scandium aluminum germanide (ScAl$_{2}$Ge) [I4/mmm, No. 139]
functional: r2SCAN, Reuss's bound at 300 K
bulk modulus in the Reuss approximation at T = 300 K from the r2SCAN meta-GGA: 86.5 GPa